DFT results

r2SCAN predicts that rhombohedral Zr-Co compound Zr2Co17 in R-3m, #166 has a bulk modulus B0 of 190 GPa.
r2SCAN+U gives CuInVO5 in P21/c a bulk modulus B0 of 100 GPa.
r2SCAN predicts that rhombohedral Sr-Mg compound SrMg3 in R-3m, #166 has a bulk modulus B0 of 29 GPa.
r2SCAN predicts that cubic platinum tin germanide PtSnGe in F-43m, #216 has a bulk modulus B0 of 116 GPa.